Simulation summary

crystal; symmetry; method; magnetic moment [μB per formula unit]
CrSb₂; Pnnm; r²SCAN+rVV10; 0.00